{"formula": "Ba4P2O", "sg": "I4/mmm", "case": "(001) surface, ending in Ba over P, from the bulk band edges", "xc": "r2SCAN+rVV10", "CBM depth below vacuum [eV]": 2.20}